Calculated properties

* Pd2Al [I4/mcm, #140]: r2SCAN meta-GGA unit cell volume 177.1 Å³, number of atoms in the cell 12, volume per atom 14.76 Å³
* SiSSe [P3m1, #156]: PBE+D3(BJ) unit cell volume 57.86 Å³, number of atoms in the cell 3
* MoRu3Si2 [P4/mmm]: DFT (PBEsol) cell volume V 77.69 Å³, number of atoms in the cell 6, volume per atom 12.95 Å³
* germanium disulfide (GeS2) [P42/nmc, #137]: PET-OMat-S+D3(BJ) (machine-learned potential) unit cell volume 129.4 Å³, number of formula units Z 2
* Na2LiF3 [P-3m1]: DFT (PBE) cell volume V (6 atoms) 68.33 Å³, volume per atom 11.39 Å³
* Ta3AgAu2 [C2/m, #12]: r2SCAN meta-GGA conventional cell volume 207.3 Å³, number of atoms in the cell 12, volume per atom 17.27 Å³
* Ni4Rh3B4 [Immm, #71]: r2SCAN meta-GGA volume of the conventional unit cell (Z = 2) 211.0 Å³, volume per atom 9.590 Å³
* RuFe [Cmmm, #65]: PET-OMat-S (machine-learned potential) volume of the conventional unit cell 52.81 Å³, number of atoms in the cell 4, volume per atom 13.20 Å³
* In2Ga3BSb6 [Pmm2, #25]: r2SCAN meta-GGA cell volume 346.6 Å³, number of formula units Z 1, volume per atom 28.88 Å³
* RbBiS2 [R-3m]: HSE06+D3 cell volume (hexagonal axes, 12 atoms) 326.3 Å³
* PtCo8 [I4/mmm]: PET-OMat-S (machine-learned potential) cell volume 206.4 Å³, number of atoms in the cell 18, volume per atom 11.47 Å³
* BaSrZr2O6 [Fm-3m, #225]: WC volume of the unit cell 572.7 Å³, number of atoms in the cell 40
* Cs2CuNbSe4 [Fddd, #70]: MACE-MPA-0 (machine-learned potential) volume of the unit cell 2311 Å³, number of formula units Z 8, volume per atom 36.11 Å³
* B2 TiRu [Pm-3m, #221]: DFT (PBEsol) unit cell volume 28.21 Å³, number of atoms in the cell 2
* Ba4Te3S [Pm-3m, #221]: r2SCAN meta-GGA cell volume 332.5 Å³, number of formula units Z 1, volume per atom 41.57 Å³
* LaBiAl2O6 [P-3m1]: revTPSS unit-cell volume (Z = 1) 133.1 Å³